Crystal & Symmetry & Theory & Bulk modulus [GPa] \\
\hline
MoSi$_{2}$As$_{4}$ & #194 & r2SCAN+rVV10 & 49 \\
YScInGaN4 & Pm & PET-MAD-S 1.6 (machine-learned potential) & 136 \\
Sc$_{5}$AuGa$_{2}$ & #140 & r²SCAN & 83 \\
ordered GaSbTe$_{0.5}$S$_{1.5}$Se & #1 & MACE-MPA-0 (machine-learned potential) & 13 \\